Crystal; Theory; Work of separation per unit area [J m-2]; Minimum atom–atom distance between film and substrate [Å]; Interface dipole potential [eV]
tetragonal HfO2(001)/Si2N2O(110) interface; r2SCAN+rVV10; 2.82; 1.66; -0.148